DFT results

trigonal Pt₂Ir (space group No. 164) | r2SCAN | electronic DOS at the Fermi energy 1.46 per eV per atom
orthorhombic Ru₅Zr₂Si₃ (space group No. 36) | r2SCAN | electronic DOS at the Fermi energy 0.62 per eV per atom
K2MgPd3F12 (space group C2/m) | r2SCAN | electronic DOS at the Fermi energy 0.060 per eV per atom
orthorhombic SnGa₅ (space group No. 65) | r2SCAN | electronic DOS at the Fermi energy 0.35 per eV per atom
monoclinic Y₆GeAs₂S₃ (space group No. 12) | r2SCAN | electronic DOS at the Fermi energy 0.25 per eV per atom
orthorhombic RuTi₂ (space group No. 63) | r2SCAN | electronic DOS at the Fermi energy 0.73 per eV per atom
cubic Ni₄FeHf (space group No. 216) | r2SCAN | electronic DOS at the Fermi energy 0.42 per eV per atom
tetragonal Sn₆Rh₄Sc (space group No. 121) | r2SCAN | electronic DOS at the Fermi energy 0.47 per eV per atom
PrYb3S6 (space group P21/m) | r2SCAN+rVV10 | electronic DOS at the Fermi energy 0.51 per eV per atom
tetragonal Mn₄Cr₅ (space group No. 139) | r2SCAN | electronic DOS at the Fermi energy 0.65 per eV per atom
tetragonal Ni₄VP₂ (space group No. 136) | r2SCAN | electronic DOS at the Fermi energy 0.51 per eV per atom
cubic Bi₂Ba₆NS (space group No. 225) | r2SCAN+rVV10 | electronic DOS at the Fermi energy 0.47 per eV per atom